First-principles data

| crystal | symmetry | system | functional | result |
|---|---|---|---|---|
| Al6 La4 O15 | C2/c | - | HSE06 | electronic dielectric constant 3.25; optical index n 1.80; birefringence Δn 0.017; sub-bandgap reflectance 0.082; electronic polarisability 34.6 Å³ per formula unit |
| C15H17CuN5O | P21 | - | r2SCAN+rVV10 | formation energy -0.04 eV/atom |
| Mg1 Sb1 Sc1 | P4/nmm | - | r2SCAN | density of states at the Fermi energy including spin-orbit interaction 0.51 per eV per atom |
| B6 Mg4 O12 S1 | I-43m | 300 K | r2SCAN | 50% thermal conductivity accumulation frequency 85 cm-1; 90% thermal conductivity accumulation frequency 268 cm-1 |